Simulation summary

| crystal | symmetry | system | functional | remark | result |
|---|---|---|---|---|---|
| MnFeAl | P4/nmm | - | hybrid DFT (HSE06) | doubtful; without LO-TO splitting | highest zone-center phonon 294 cm⁻¹ |
| Mo2N | I41/amd | dilute Au solute | DFT (r2SCAN) | it replaces Mo | heat of solution at saturation 1.92 eV; change of volume 5.5 Å³ per solute atom |
| 4H-ZnS | P63mc | S on Zn's site, site 2b at 1/3 2/3 0.25, in the growth that favours it most | r2SCAN with HSE06 band edges | - | formation energy with Fermi level in mid gap 2.39 eV |
| ZnBeTe₂ | Cmmm | - | r2SCAN+rVV10 | - | density 5.17 g/cm³; energy above competing phases 83 meV/atom; cohesive energy 3.06 eV/atom |